{"compound": "Sc-Au-Al compound Sc2AuAl3", "space_group": "R-3m", "method": "r2SCAN", "shear modulus of elasticity [GPa]": 72.1, "Young's modulus E [GPa]": 177, "Poisson's ratio": 0.23, "crystallographic density D_x [g/cm³]": 5.70, "B [GPa]": 107, "universal elastic anisotropy index": 0.01}